Computed values

- tetragonal Ce7 In3 O2 (001) in I4/mmm: PET-MAD, on structures that it relaxed and DFT didn't (remark: on (001), next to Ce) co-adsorption energy of neighbouring N2 fragments from a machine-learning interatomic potential at its own optimised geometries -3.80 eV